First-principles data

1. CaAu7Zn5 [Imm2]: r²SCAN E above hull 11 meV atom⁻¹, cohesive energy per atom 2.93 eV atom⁻¹, density of states at the Fermi level 0.29 per eV per atom, band-structure Sommerfeld coefficient γ_band 8.7 mJ/(mol K²), calculated density 13.06 g/cm3, SOC-corrected formation energy -0.367 eV atom⁻¹
2. K2La(NO3)5·2H2O [Fdd2]: r²SCAN molar heat capacity at constant volume at 50 K 130 J/(mol K), molar heat capacity at constant volume at 100 K 261 J/(mol K), molar heat capacity at constant volume at 200 K 368 J/(mol K), molar heat capacity at constant volume at 298 K 438 J/(mol K), molar heat capacity at constant volume at 600 K 571 J/(mol K), molar heat capacity at constant volume at 1000 K 641 J/(mol K)
3. NaFe2(HPO4)(PO4) [P-1]: r2SCAN+U molar heat capacity at constant volume at 50 K 50 J/(mol K), molar heat capacity at constant volume at 100 K 109 J/(mol K), molar heat capacity at constant volume at 200 K 182 J/(mol K), molar heat capacity at constant volume at 298 K 227 J/(mol K), molar heat capacity at constant volume at 600 K 295 J/(mol K), molar heat capacity at constant volume at 1000 K 323 J/(mol K)
4. YNi2Al3 [P6/mmm]: r²SCAN S_vib(50 K) 7.8 J/(mol K), S_vib(100 K) 40.2 J/(mol K), S_vib(200 K) 108.0 J/(mol K), S_vib(298 K) 159.0 J/(mol K), S_vib(600 K) 257.4 J/(mol K), S_vib(1000 K) 332.4 J/(mol K)
5. NbCo2Ge [Fm-3m]: PBEsol+DMFT γ 26.400 mJ/(mol K²)
6. Th5BS4 [I4/m]: r²SCAN E above hull 9 meV atom⁻¹, cohesive energy per atom 6.51 eV atom⁻¹, density of states at the Fermi level 0.50 per eV per atom, band-structure Sommerfeld coefficient γ_band 11.9 mJ/(mol K²), calculated density 9.22 g/cm3, SOC-corrected formation energy -1.726 eV atom⁻¹
7. Sc2Ti4Ge3N3 [C2/c]: r²SCAN E above hull 54 meV atom⁻¹, cohesive energy per atom 5.75 eV atom⁻¹, density of states at the Fermi level 0.48 per eV per atom, band-structure Sommerfeld coefficient γ_band 13.6 mJ/(mol K²), calculated density 5.53 g/cm3
8. PdAu2Zn7 [P3m1]: r²SCAN E above hull 106 meV atom⁻¹, cohesive energy per atom 2.29 eV atom⁻¹, density of states at the Fermi level 0.28 per eV per atom, band-structure Sommerfeld coefficient γ_band 6.6 mJ/(mol K²), calculated density 9.90 g/cm3, SOC-corrected formation energy -0.170 eV atom⁻¹